polar orthorhombic HfO2 [Pca2_1], Mg incorporated on the Hf sublattice next to Sr incorporated on the Hf sublattice
functional: PBE0
remark: the host may rearrange around Mg_Hf–Sr_Hf(-2)
(2-/4-) transition level above the valence band: 2.47 eV

Al40O60 glass (at.%), Si incorporated on the Al site, averaged over sites
functional: DFT (r2SCAN)
remark: the same calculation in HSE06 failed its lab check; a learned potential made the glass
(+/0) donor level above the valence band: 4.31 eV
acceptor ionization energy (0/-): 3.47 eV
(+/-) transition level above the valence band: 3.89 eV